Simulation summary

Ca2In17 (space group R-3m) | r2SCAN | Vzz(Ca) 0.06 ×10²¹ V/m² | EFG asymmetry (Ca) 0.00 | magnitude of the Ca quadrupole coupling constant 0.055 MHz | highest Ca NQR frequency 0.012 MHz
NaVN2 (space group I-42d) | r2SCAN | Vzz(Na) 1.11 ×10²¹ V/m² | EFG asymmetry (Na) 0.00 | magnitude of the Na quadrupole coupling constant 2.79 MHz | highest Na NQR frequency 1.39 MHz | Vzz(V) -0.07 ×10²¹ V/m² | EFG asymmetry (V) 0.00
Ge₃La (space group Cmcm) | r2SCAN | Vzz(La) 3.66 ×10²¹ V/m² | EFG asymmetry (La) 0.53 | magnitude of the La quadrupole coupling constant 18.2 MHz | highest La NQR frequency 3.79 MHz
PbS (space group P63mc) | r2SCAN+rVV10 | Vzz(Pb) -4.14 ×10²¹ V/m² | EFG asymmetry (Pb) 0.00 | Vzz(S) 1.68 ×10²¹ V/m² | EFG asymmetry (S) 0.00 | magnitude of the S quadrupole coupling constant 2.82 MHz | highest S NQR frequency 1.41 MHz
Ba3Fe2RhO9 (space group P-3m1) | r2SCAN+U | Vzz(Fe) 2.09 ×10²¹ V/m² | EFG asymmetry (Fe) 0.00 | Vzz(Rh) 0.25 ×10²¹ V/m² | EFG asymmetry (Rh) 0.00
Ce₃NiPb₂Pt₂Sn (space group Amm2) | r2SCAN | Vzz(Pb) 21.3 ×10²¹ V/m² | EFG asymmetry (Pb) 0.54
S₄SeTl₂ (space group C2/m) | r2SCAN+rVV10 | Vzz(Tl) -7.63 ×10²¹ V/m² | EFG asymmetry (Tl) 0.12 | Vzz(Se) -67.0 ×10²¹ V/m² | EFG asymmetry (Se) 0.03 | Vzz(S) 20.2 ×10²¹ V/m² | EFG asymmetry (S) 0.83
MnO₆TaV (space group P3̄1c) | r2SCAN+U | Vzz(O) 3.32 ×10²¹ V/m² | EFG asymmetry (O) 0.45 | magnitude of the O quadrupole coupling constant 2.05 MHz | highest O NQR frequency 0.594 MHz
In₃Te₆Y (space group P2₁/m) | r2SCAN+rVV10 | Vzz(Y) 2.30 ×10²¹ V/m² | EFG asymmetry (Y) 0.57
AcCs₃Sb₂Te₆ (space group C2/m) | r2SCAN+rVV10 | Vzz(Ac) 10.7 ×10²¹ V/m² | EFG asymmetry (Ac) 0.16 | Vzz(Sb) -1.78 ×10²¹ V/m² | EFG asymmetry (Sb) 0.01 | magnitude of the Sb quadrupole coupling constant 23.4 MHz | highest Sb NQR frequency 7.02 MHz
LaOPRh (space group P4/nmm) | r2SCAN | Vzz(La) 3.87 ×10²¹ V/m² | EFG asymmetry (La) 0.00 | magnitude of the La quadrupole coupling constant 19.3 MHz | highest La NQR frequency 4.13 MHz | Vzz(Rh) 0.84 ×10²¹ V/m² | EFG asymmetry (Rh) 0.00
troilite (FeS) (space group P-62c) | r2SCAN | Vzz(Fe) -4.56 ×10²¹ V/m² | EFG asymmetry (Fe) 0.61
GaMg₅ (space group P6̄m2) | r2SCAN | Vzz(Ga) -7.21 ×10²¹ V/m² | EFG asymmetry (Ga) 0.00 | magnitude of the Ga quadrupole coupling constant 29.8 MHz | highest Ga NQR frequency 14.9 MHz
La₂SiZn (space group P2₁/m) | r2SCAN | Vzz(Si) 1.05 ×10²¹ V/m²
Co₄Ge₁₃Sm₃ (space group Pm3̄n) | r2SCAN | Vzz(Co) 2.70 ×10²¹ V/m² | EFG asymmetry (Co) 0.00 | magnitude of the Co quadrupole coupling constant 27.5 MHz | highest Co NQR frequency 5.89 MHz
As₁₂CaIr₄ (space group Im3̄) | r2SCAN | Vzz(Ca) 0.00 ×10²¹ V/m² | Vzz(As) -11.0 ×10²¹ V/m² | EFG asymmetry (As) 0.45 | magnitude of the As quadrupole coupling constant 82.8 MHz | highest As NQR frequency 42.7 MHz
MgTe₂Tl₂ (space group Ibam) | r2SCAN+rVV10 | Vzz(Tl) 8.25 ×10²¹ V/m² | EFG asymmetry (Tl) 0.41 | Vzz(Mg) -0.27 ×10²¹ V/m² | EFG asymmetry (Mg) 0.84 | magnitude of the Mg quadrupole coupling constant 1.30 MHz | highest Mg NQR frequency 0.354 MHz
CuH₅Li₄ (space group R3̄m) | r2SCAN | Vzz(Cu) 1.82 ×10²¹ V/m² | EFG asymmetry (Cu) 0.00 | magnitude of the Cu quadrupole coupling constant 9.67 MHz | highest Cu NQR frequency 4.84 MHz
Cr4Ga2CN (space group P-3m1) | r2SCAN | Vzz(Ga) -12.5 ×10²¹ V/m² | EFG asymmetry (Ga) 0.17 | magnitude of the Ga quadrupole coupling constant 51.7 MHz | highest Ga NQR frequency 26.0 MHz | Vzz(C) 0.29 ×10²¹ V/m² | EFG asymmetry (C) 0.23
As₂CaFeRu (space group I4̄m2) | r2SCAN | Vzz(Ca) -0.99 ×10²¹ V/m² | EFG asymmetry (Ca) 0.14 | magnitude of the Ca quadrupole coupling constant 0.974 MHz | highest Ca NQR frequency 0.208 MHz | Vzz(Fe) 2.12 ×10²¹ V/m² | EFG asymmetry (Fe) 0.08
B₂MgNb₂Ru₅ (space group P4/mbm) | r2SCAN | Vzz(Mg) -0.37 ×10²¹ V/m² | EFG asymmetry (Mg) 0.00 | magnitude of the Mg quadrupole coupling constant 1.80 MHz | highest Mg NQR frequency 0.541 MHz | Vzz(Nb) -1.62 ×10²¹ V/m² | EFG asymmetry (Nb) 0.35
AlBaCr₂O₈ (space group P1) | r2SCAN+U | Vzz(Ba) -8.24 ×10²¹ V/m² | EFG asymmetry (Ba) 0.10 | magnitude of the Ba quadrupole coupling constant 47.0 MHz | highest Ba NQR frequency 23.5 MHz | Vzz(Al) -0.093 ×10²¹ V/m² | EFG asymmetry (Al) 0.50
SiY₂Zn₃ (space group Pmc2₁) | r2SCAN | Vzz(Si) -0.73 ×10²¹ V/m² | EFG asymmetry (Si) 0.76
BaCaHfZrO6 (space group F-43m) | r2SCAN | Vzz(Ba) 0.00 ×10²¹ V/m² | Vzz(Ca) 0.00 ×10²¹ V/m² | Vzz(Hf) 0.00 ×10²¹ V/m² | Vzz(Zr) 0.00 ×10²¹ V/m² | Vzz(O) 2.13 ×10²¹ V/m² | EFG asymmetry (O) 0.64
Cl₆MgPu₂ (space group C2/m) | r2SCAN+rVV10 | Vzz(Mg) -0.37 ×10²¹ V/m² | EFG asymmetry (Mg) 0.44 | magnitude of the Mg quadrupole coupling constant 1.78 MHz | highest Mg NQR frequency 0.515 MHz
HfAuB (space group Cmcm) | r2SCAN | Vzz(B) 0.53 ×10²¹ V/m²
GaMg₃Pd₄ (space group I4/mmm) | r2SCAN | Vzz(Pd) 2.00 ×10²¹ V/m² | EFG asymmetry (Pd) 0.61 | magnitude of the Pd quadrupole coupling constant 32.0 MHz | highest Pd NQR frequency 9.01 MHz | Vzz(Ga) -0.28 ×10²¹ V/m² | EFG asymmetry (Ga) 0.00
AuHf₄Zn (space group P4/mmm) | r2SCAN | Vzz(Zn) -1.78 ×10²¹ V/m² | EFG asymmetry (Zn) 0.00 | magnitude of the Zn quadrupole coupling constant 5.26 MHz | highest Zn NQR frequency 1.58 MHz
LaIr2Si4 (space group Pnma) | r2SCAN | Vzz(La) 5.40 ×10²¹ V/m² | magnitude of the La quadrupole coupling constant 26.9 MHz | highest La NQR frequency 5.76 MHz
FeMnSe₂ (space group P4̄m2) | r2SCAN+rVV10 | Vzz(Mn) 3.79 ×10²¹ V/m² | EFG asymmetry (Mn) 0.11 | magnitude of the Mn quadrupole coupling constant 30.2 MHz | highest Mn NQR frequency 9.05 MHz | Vzz(Fe) 10.8 ×10²¹ V/m² | EFG asymmetry (Fe) 0.48
Cs6Si2OS6 (space group P21/c) | r2SCAN+rVV10 | Vzz(Si) 0.83 ×10²¹ V/m² | EFG asymmetry (Si) 0.13 | Vzz(O) 9.97 ×10²¹ V/m² | EFG asymmetry (O) 0.09 | magnitude of the O quadrupole coupling constant 6.17 MHz | highest O NQR frequency 1.85 MHz
NpCuPO (space group P4/nmm) | r2SCAN | Vzz(O) -0.78 ×10²¹ V/m² | EFG asymmetry (O) 0.17 | magnitude of the O quadrupole coupling constant 0.486 MHz | highest O NQR frequency 0.145 MHz